Simulation summary

## Sc3TiN4 (space group Cmmm)
r2SCAN, from the Fermi surface results
mean plasma frequency: 4.69 eV